{"formula": "La2Pt3Si", "sg": "Pmm2", "case": "face: (1 0 1)", "xc": "r2SCAN", "area-weighted mean surface energy from the Wulff construction [J m⁻²]": 1.06, "degree of flatness of the equilibrium particle shape": 1.15, "crystal elongation from the Wulff construction": 1.03, "degree of sphericity of the equilibrium crystal habit": 0.92, "formation energy of a 5 nm nanoparticle [eV per atom]": -1.012, "area fraction of {101} facets in the Wulff shape [%]": 3}
{"formula": "4H-Au", "observed": "Au (Fm-3m): mean surface energy 1.39 J/m² (at melting point)", "xc": "r2SCAN", "area-weighted mean surface energy from the Wulff construction [J m⁻²]": 0.93, "largest {hkl} Wulff area fraction [%]": 32, "degree of flatness of the equilibrium particle shape": 1.01, "crystal elongation from the Wulff construction": 1, "degree of sphericity of the equilibrium crystal habit": 0.94, "formation energy of a 5 nm nanoparticle [eV per atom]": 0.132}